DFT results

Within r²SCAN, Y2TaO4(PO4) [No. 119] is found to have a conventional cell volume (Z = 2) of 320.9 Å³.